| Compound | Symmetry | System | Functional | Remark | Result | experiment |
|---|---|---|---|---|---|---|
| monoclinic CoGeOS | P2₁/m, #11 | - | HSE06 | - | calculated band-gap energy 0.94 eV | - |
| tetragonal Al₃Ga₄AgCa₂ | P-4m2, #115 | - | r2SCAN | - | CIE L* 79; CIELAB a* (+ red, − green) 0.00; CIELAB b* -6; chroma in the CIE L*a*b* colour space 6 | - |
| IrS2 | Pnma | - | r2SCAN | without LO-TO splitting | maximum zone-center phonon frequency (no LO-TO splitting) 478 cm^-1 | - |
| TiV6Mo5 | Cmmm | - | r2SCAN+rVV10 | - | compression modulus 215 GPa | - |
| tetragonal Ni₃Fe₂V | P4/mmm, #123 | - | r2SCAN | - | calculated band-gap energy 0.00 eV | - |
| rhombohedral Pt₃Mg₂Ge | R-3m, #166 | - | r2SCAN | - | ε2^inter(0.5 eV) 54; ε2^inter(0.75 eV) 43; ε2^inter(1 eV) 36; ε2^inter(1.25 eV) 35; ε2^inter(1.5 eV) 34; ε2^inter(2 eV) 21 | - |
| tetragonal Al₂V | I4₁/amd, #141 | - | r2SCAN | - | plasma frequency 2.50 eV; r.m.s. Fermi speed 2.89 ×10⁵ m/s; ρ0 × λ 23.8 ×10⁻¹⁶ Ω m²; lowest plasma frequency ωp 1.71 eV; largest principal plasma frequency 2.82 eV; resistivity × MFP along the best axis 18.4 ×10⁻¹⁶ Ω m² | - |
| monoclinic TlSb₃S₅ | P2₁/c, #14 | - | r2SCAN+rVV10 | - | me* (16° from [10−1]) 0.62 m_0; electron effective mass me* along the b direction 1.3 m_0; me* (3° from [101]) 1.5 m_0 | - |
| tetragonal LaSe₂ | P4/nmm, #129 | (100) facet, LaSe₂ termination above LaSe₂ | r2SCAN+rVV10 | - | surface energy γ 0.98 J/m2 | - |
| CaSc2TiO6 | R3 | O vacancy, site 9b at 0.08 0.71 0.28 | DD-RSH-CAM | further charges may be stable | E(+2/+1) - E_VBM 4.31 eV; E_CBM - E(+2/+1) 2.34 eV; E(+1/0) - E_VBM 4.97 eV; E_CBM - E(+1/0) 1.67 eV | - |
| rock-salt RbI | - | - | r2SCAN+rVV10 shifted to the HSE06 gap | - | n(0) 1.70; ion-clamped dielectric constant 2.88; real part of the complex refractive index at 589 nm 1.73; reciprocal dispersive power 27; direct absorption onset at α = 1 μm⁻¹ 4.94 eV; calculated excess of the optical onset over the energy gap 0.01 eV | refractive index 1.65 (rocksalt, single crystal), electronic permittivity 2.6 (NaCl type, infrared reflectivity oscillator fit) |
| orthorhombic AgYBaTe₃ | Cmcm, #63 | - | HSE06, with r2SCAN's spin-orbit correction | - | calculated photodiode band gap 1.13 eV | - |